Calculated properties

[AM05] PbSi2Ge3 (I-4m2): cell volume V (Z = 2) = 297.2 Å³, volume per atom = 24.76 Å³